Simulation summary

We ran r²SCAN on Cs2 F6 Li1 Pu1 in Fm-3m, cubic and found that its magnetic moment is 0.50 μB/atom.
We ran r2SCAN+rVV10 on UBr2Cl in Cmcm and found that its magnetic moment is 0.75 μB/atom.
We ran r2SCAN+rVV10 on Na4 Te8 U1 Zr3 in R-3m, rhombohedral and found that its magnetic moment is 0.00 μB/atom.
When Ba2 Ca4 Rh1 in I4/mmm, tetragonal is calculated with r²SCAN, the magnetic moment is 0.15 μB/atom.
We ran r2SCAN+rVV10 on Ag7 Se1 Tl1 in P4/nmm, tetragonal and found that its magnetic moment is 0.00 μB/atom.
We ran r²SCAN on Ga1 Lu1 O1 in Cmcm, orthorhombic and found that its magnetic moment is 0.00 μB/atom.
When Cr1 Pd2 Rh1 in P4/mmm, tetragonal is calculated with PBEsol, the magnetic moment is 0.48 μB/atom.
We ran AM05 on Al1 Mn1 Ru2 in R-3m, rhombohedral and found that its magnetic moment is 0.00 μB/atom.
We ran r2SCAN+rVV10 on Ag2 I8 Np1 in C2/m, monoclinic and found that its magnetic moment is 0.00 μB/atom.
We ran PBEsol on Cd1 S7 Ti2 Y2 in C2/m, monoclinic and found that its magnetic moment is 0.00 μB/atom.
When Cr5 Cs1 Se8 in C2/m, monoclinic is calculated with r²SCAN, the magnetic moment is 1.07 μB/atom.
When MgMnW3N5 in P3m1 is calculated with r²SCAN, the magnetic moment is 0.00 μB/atom.